Computed values

* SrGeS2 (Pmc2_1), T = 600 K: r²SCAN cubic forces at classical thermal displacements percent of harmonic 29, four phonon percent of heat carrying phonons scattering 12, tunnelling percent of conductivity 17
* MnZrSe3 (C2/m), T = 300 K: r²SCAN cubic forces at classical thermal displacements percent of harmonic 22, four phonon percent of heat carrying phonons scattering 14, tunnelling percent of conductivity 20
* La2Si3O9 (P6_3/m), T = 600 K: r²SCAN cubic forces at classical thermal displacements percent of harmonic 19, four phonon percent of heat carrying phonons scattering 23, tunnelling percent of conductivity 31
* InGa3N4 (Cm), at 600 K: r²SCAN cubic forces at classical thermal displacements percent of harmonic 21, four phonon percent of heat carrying phonons scattering 11, tunnelling percent of conductivity 0.00
* ZrPN3 (C2/c), T = 300 K: r²SCAN cubic forces at classical thermal displacements percent of harmonic 12, four phonon percent of heat carrying phonons scattering 5, tunnelling percent of conductivity 6
* SrNi2(AsO4)2 (R-3), at 300 K: r2SCAN+U cubic forces at classical thermal displacements percent of harmonic 16, tunnelling percent of conductivity 24
* ordered BeSn0.5Si0.5P2 (I-4), T = 600 K: r²SCAN cubic forces at classical thermal displacements percent of harmonic 21, four phonon percent of heat carrying phonons scattering 10, tunnelling percent of conductivity 1
* terbium tantalate (TbTaO4) (C2/c), T = 300 K: r²SCAN cubic forces at classical thermal displacements percent of harmonic 14, four phonon percent of heat carrying phonons scattering 5, tunnelling percent of conductivity 7